[r²SCAN] Al2GeMgN4 in I-4, tetragonal: volume of the conventional unit cell (16 atoms) = 176.1 Å³